Calculated properties

[r2SCAN meta-GGA] Cr2TaNbO8 (Imm2): unit cell volume = 260.6 Å³, number of atoms in the cell = 24, volume per atom = 10.86 Å³
[r²SCAN+U] Co2RbO3 (No. 9): volume of the unit cell (24 atoms) = 345.8 Å³
[DFT (PBE)] NiAs-type SnAu: cell volume = 95.70 Å³, number of formula units Z = 2, volume per atom = 23.92 Å³
[SevenNet-0+D3(BJ) (machine-learned potential)] Ca5N2SeS (Cm): cell volume V (18 atoms) = 376.0 Å³, volume per atom = 20.89 Å³
[r²SCAN+rVV10] Cs3(OH)3·2H2O (No. 8): cell volume V = 418.2 Å³, number of formula units Z = 2
[DFT-LDA] GaN (P42/mnm): cell volume V = 96.38 Å³, number of atoms in the cell = 8
[DFT (PBE)] GeSiO4 (No. 82): conventional cell volume = 188.4 Å³, number of atoms in the cell = 12
[MACE-MPA-0 (machine-learned potential)] AlGaAsSb (No. 160): unit-cell volume (hexagonal axes, 12 atoms) = 316.6 Å³
[HSE06 hybrid DFT] Ga2NaLiS4 (No. 82) (remark: doubtful: two programs disagree under PBEsol): volume of the unit cell = 348.6 Å³, number of atoms in the cell = 16
[DFT (PBEsol)] Pt4GeSn (No. 187): unit cell volume = 96.24 Å³, number of atoms in the cell = 6, volume per atom = 16.04 Å³
[PET-OMat-S (machine-learned potential)] Co7Fe (No. 225): volume of the conventional unit cell = 351.0 Å³, number of formula units Z = 4, volume per atom = 10.97 Å³
[r2SCAN meta-GGA] Na2MoO4 (I-42d): unit-cell volume = 468.4 Å³, number of formula units Z = 4
[MACE-MPA-0 (machine-learned potential)] BaBiCuTe3 (Cmcm): cell volume = 786.5 Å³, number of formula units Z = 4, volume per atom = 32.77 Å³
[PET-OMat-S (machine-learned potential)] Mn8SeTe7 (No. 156) (remark: not the ground state): volume of the conventional unit cell (16 atoms) = 504.4 Å³, volume per atom = 31.53 Å³
[r2SCAN meta-GGA] Na2Tl3Br5 (C2/m): unit cell volume = 653.2 Å³, number of atoms in the cell = 20
[r²SCAN+U] NiCuNaF6 (No. 4): unit cell volume (Z = 2) = 210.6 Å³
[r2SCAN meta-GGA] Li2NaTeF (No. 123): unit cell volume = 83.75 Å³, number of formula units Z = 1
[r2SCAN meta-GGA] Os3Zr3HfSi2 (No. 189): unit cell volume (9 atoms) = 155.8 Å³
[DFT (PBEsol)] Ni3PdB2 (No. 42): unit-cell volume (Z = 4) = 223.2 Å³, volume per atom = 9.299 Å³
[r²SCAN+rVV10] PrRb2Cl5 (No. 62): cell volume (32 atoms) = 938.2 Å³
[r2SCAN meta-GGA] SnPd6SbTe (No. 107): unit cell volume = 337.9 Å³, number of formula units Z = 2
[r2SCAN meta-GGA] SrCa3Hf4Sb8 (R-3m): conventional cell volume (hexagonal axes) = 1370 Å³, number of formula units Z = 3
[r²SCAN+U] Mn2BF7 (No. 5): cell volume V (20 atoms) = 255.8 Å³
[SG4] InAgZr2 (No. 65): unit-cell volume = 161.6 Å³, number of atoms in the cell = 8
[HSE06 hybrid DFT] MoYO4 (No. 15): volume of the conventional unit cell (Z = 4) = 290.1 Å³
[r2SCAN meta-GGA] BaMg2Si2 (I4/mmm): unit-cell volume = 238.7 Å³, number of formula units Z = 2
[SevenNet-0 (machine-learned potential)] PdTa (No. 123): volume of the conventional unit cell = 33.17 Å³, number of atoms in the cell = 2
[PET-OMat-S (machine-learned potential)] SnSi5C6 (No. 157): cell volume V = 136.0 Å³, number of formula units Z = 1
[r²SCAN+U] VS3O9 (No. 9): unit-cell volume (52 atoms) = 718.1 Å³
[vdW-DF2] Sn2PbSe3 (No. 164): volume of the conventional unit cell = 195.4 Å³, number of formula units Z = 1, volume per atom = 32.56 Å³
[r2SCAN meta-GGA] Rh2SmSi2 (No. 139): unit cell volume = 166.3 Å³, number of atoms in the cell = 10
[MS2] K3Ta2AsSe11 (Cc): unit cell volume = 1948 Å³, number of formula units Z = 4